Computed values

Sr2Rh3Ga5 (Ibam)
functional: r2SCAN meta-GGA
zz component of the Sr electric-field-gradient tensor in its principal axis system: 1.59 ×10²¹ V/m²
EFG asymmetry (Sr): 0.51
modulus of the strontium nuclear quadrupole coupling e²Qq/h: 11.7 MHz
highest zero-field quadrupole resonance frequency of the Sr nuclei: 1.91 MHz

Na2LaTcN4 (Pmn21)
functional: r2SCAN meta-GGA
zz component of the Na electric-field-gradient tensor in its principal axis system: -1.06 ×10²¹ V/m²
EFG asymmetry (Na): 0.77
modulus of the sodium nuclear quadrupole coupling e²Qq/h: 2.66 MHz
highest zero-field quadrupole resonance frequency of the Na nuclei: 1.46 MHz
zz component of the La electric-field-gradient tensor in its principal axis system: 5.41 ×10²¹ V/m²
EFG asymmetry (La): 0.70